## cubic Au1 Ca2 P1 [Fm$\bar{3}$m, #225]
r²SCAN results
bulk modulus B$_{0}$: 59 GPa

## rhombohedral Hg3 S1 Se4 Zn2 [R3m, #160]
MACE-MPA-0 (machine-learned potential) results
bulk modulus B$_{0}$: 44 GPa

## ZnSO4 [I-4]
r²SCAN results
bulk modulus B$_{0}$: 19 GPa

## LaBiO2S [P3m1]
r²SCAN results
bulk modulus B$_{0}$: 104 GPa

## rhombohedral Co1 Ge1 Te3 [R$\bar{3}$, #148]
r2SCAN+rVV10 results
bulk modulus B$_{0}$: 37 GPa

## rutile magnesium fluoride
RPBE results
bulk modulus B$_{0}$: 81 GPa
expt.: bulk modulus = 100.99 GPa (rutile, single crystal, 298 K, adiabatic, Hill average from single-crystal constants, ultrasonic pulse)

## HfAuZn2 [Cmcm]
r²SCAN results
bulk modulus B$_{0}$: 137 GPa

## Ni2CoSe6 [Pbca]
r²SCAN results
bulk modulus B$_{0}$: 81 GPa

## monoclinic Br2 Ge3 La3 [C2/m, #12]
r2SCAN+rVV10 results
bulk modulus B$_{0}$: 61 GPa

## monoclinic Cu2 Se3 Ti1 [C2/m, #12]
r2SCAN+rVV10 results
bulk modulus B$_{0}$: 61 GPa

## rhombohedral Co1 Fe3 [R$\bar{3}$m, #166]
r²SCAN results
bulk modulus B$_{0}$: 195 GPa

## tetragonal Ge2 La1 Rh4 [P4$_{2}$/mnm, #136]
PET-OMAD-S (machine-learned potential) results
bulk modulus B$_{0}$: 165 GPa